Simulation summary

## TaNbP2 (Pmm2)
DFT-PBEsol results
unit cell volume: 62.25 Å³
number of atoms in the cell: 4

## Cu3Ni2 (C2/m, monoclinic)
EAM (force field) results
unit cell volume (10 atoms): 115.8 Å³

## BaCdCl2H2O2 (P3m1, trigonal)
rev-vdW-DF2 results
unit cell volume (8 atoms): 143.3 Å³

## BiCuIn2Sn (P3m1, trigonal)
OFR2 results
unit cell volume (5 atoms): 125.0 Å³

## NbO56Ti8V15 (R3, rhombohedral)
DFT-r2SCAN results
unit cell volume (hexagonal axes): 3756 Å³
number of atoms in the cell: 240

## AgAuCl6 (R-3, rhombohedral)
DFT-HSE06 results
unit cell volume (hexagonal axes): 608.6 Å³
number of formula units Z: 3

## SnGeO4 (Pmmm)
PBEsol+D3(BJ) results
unit cell volume: 132.6 Å³
number of formula units Z: 2
volume per atom: 11.05 Å³

## U2Nb (P6/mmm)
DFT-PBEsol results
unit cell volume: 55.35 Å³
number of atoms in the cell: 3

## anti-bixbyite trimagnesium dinitride
r2SCANh results
unit cell volume: 972.8 Å³
number of atoms in the cell: 80

## cubic barium zirconium oxide
optB88-vdW results
unit cell volume: 76.12 Å³
number of formula units Z: 1

## AlNb6Sn (Pm-3, cubic)
DFT-r2SCAN results
unit cell volume (Z = 1): 144.3 Å³

## GePdSc (P-62m, hexagonal)
DFT-r2SCAN results
unit cell volume (Z = 3): 153.8 Å³

## Ca3N3Nb (Cmcm, orthorhombic)
PET-OMat-S (machine-learned potential) results
unit cell volume: 484.7 Å³
number of formula units Z: 4

## CaSb2Zn2 (P-3m1, trigonal)
DFT-PBE results
unit cell volume: 132.7 Å³
number of formula units Z: 1

## N4NbTi4 (I4/m, tetragonal)
r2SCAN-L results
unit cell volume (Z = 2): 192.8 Å³

## Li2Ca4ZnCd (R-3m)
PBE+D3 results
unit cell volume (hexagonal axes): 649.6 Å³
number of formula units Z: 3